Calculated properties

Q: What does PET-OMat-S (machine-learned potential) give for Mo4Ru [I4/m]?
A: The formation energy is 0.1 eV/atom.

Task: estimate the revTPSS result for PdAl2 [Fm-3m].
Answer: formation energy -0.5 eV/atom

Task: estimate the r2SCAN+rVV10 result for K2CuP [Cmcm].
Answer: formation energy -0.4 eV/atom

Task: estimate the DFT (r2SCAN) result for RbTlPbO3 [P21/m, #11].
Answer: formation energy -1.1 eV/atom

Q: What does r2SCAN+rVV10 give for La4SiTe3 [P2/c]?
A: The formation energy is -1.7 eV/atom.

Task: estimate the DFT (r2SCAN) result for InAl2N3 [P63mc, #186].
Answer: formation energy -1.0 eV/atom

Q: What does SCAN give for DyCuGe [P63mc, #186]?
A: The formation energy is -0.8 eV/atom.

Task: estimate the OFR2 result for Mg2Sc2Nb [I4/mmm, #139].
Answer: formation energy 0.0 eV/atom

Q: What does DFT-PBEsol give for RbDyO2 [R-3m]?
A: The formation energy is -2.7 eV/atom.

Q: What does r2SCAN+U give for Sr2FeSbO6 [C2/m, #12]?
A: The formation energy is -2.5 eV/atom.

Task: estimate the DFT (r2SCAN) result for LuInO3 [Pnma, #62].
Answer: formation energy -2.8 eV/atom

Task: estimate the DFT (r2SCAN) result for Ti3NbIn2N2 [P3m1, #156].
Answer: formation energy -1.1 eV/atom

Task: estimate the r2SCAN0 result for Ba2CrO5 [C2/m, #12].
Answer: formation energy -2.4 eV/atom

Task: estimate the DFT (r2SCAN) result for Y4ScAl2 [R-3m, #166].
Answer: formation energy -0.2 eV/atom

Task: estimate the DFT (r2SCAN) result for ScFeBC [P4/nmm, #129].
Answer: formation energy -0.5 eV/atom

Task: estimate the optB88-vdW result for D03 Fe3Ga [Fm-3m].
Answer: formation energy -0.1 eV/atom

Q: What does TPSS give for KIrS2 [R-3m, #166] (remark: doubtful: it includes the strain energy of another functional's geometry)?
A: The formation energy is -0.4 eV/atom.

Task: estimate the r2SCAN+U result for MgMn6O12 [Cc, #9].
Answer: formation energy -2.0 eV/atom

Q: What does DFT (r2SCAN) give for Sc4PdAu3 [Pmmm]?
A: The formation energy is -0.9 eV/atom.

Task: estimate the DFT (r2SCAN) result for LaTiPt2Zn [I-4m2, #119].
Answer: formation energy -0.9 eV/atom

Q: What does SevenNet-l3i5 (machine-learned potential) give for Cd5S4Se [R3m, #160]?
A: The formation energy is -0.6 eV/atom.

Q: What does DFT (r2SCAN) give for LaAlS2 [Pmn21, #31]?
A: The formation energy is -1.7 eV/atom.

Task: estimate the r2SCAN+rVV10 result for Cs3U3NpS8 [R-3m, #166].
Answer: formation energy -1.8 eV/atom

Q: What does hybrid DFT (HSE06) give for Pb5SSe2Te2 [R3m]?
A: The formation energy is -0.5 eV/atom.